Computed values

r2SCAN+rVV10 predicts that α-In2Se3 monolayer (tetrahedral In down) supported on NbS2 has a work of separation without relaxation of 0.277 J m⁻², an interface distance d of 3.293 Å, a contact work function of 6.296 eV and a shift of the vacuum level caused by the 2D overlayer of 0.381 eV.

r2SCAN+rVV10 gives MoS2 monolayer supported on 1T-TaSe2 a work of separation without relaxation of 0.300 J m⁻², an interface distance d of 3.34 Å and a contact work function of 4.83 eV.

r2SCAN+rVV10 gives Bi2Se3 monolayer supported on Mo(110) (remark: the sheet didn't stay whole) a work of separation without relaxation of 4.86 J m⁻², an interface distance d of 2.04 Å, a contact work function of 4.66 eV and a shift of the vacuum level caused by the 2D overlayer of 0.421 eV.

r2SCAN+rVV10 predicts that Bi2Te3 monolayer supported on Pt(110) (remark: the sheet didn't stay whole) has a work of separation without relaxation of 3.486 J m⁻², an interface distance d of 1.582 Å, a contact work function of 5.586 eV and a shift of the vacuum level caused by the 2D overlayer of -0.844 eV.

r2SCAN+rVV10 predicts that MoSi2N4 monolayer supported on Ag(100) has a work of separation without relaxation of 0.434 J m⁻², an interface distance d of 3.08 Å, a contact work function of 4.29 eV and a shift of the vacuum level caused by the 2D overlayer of -0.685 eV.

r2SCAN+rVV10 predicts that WSSe monolayer (Se side down) supported on ZrN(100) has a work of separation without relaxation of 0.875 J m⁻², an interface distance d of 3.05 Å, a contact work function of 2.16 eV and a shift of the vacuum level caused by the 2D overlayer of 2.16 eV.

r2SCAN+rVV10 predicts that HfS2 monolayer supported on Pb(111) has a work of separation without relaxation of 0.482 J m⁻², an interface distance d of 3.116 Å, a contact work function of 3.837 eV and a shift of the vacuum level caused by the 2D overlayer of 1.236 eV.

r2SCAN+rVV10 gives ZrS2 monolayer supported on TiSe2 a work of separation without relaxation of 0.246 J m⁻², an interface distance d of 3.32 Å, a contact work function of 5.515 eV and a shift of the vacuum level caused by the 2D overlayer of 0.025 eV.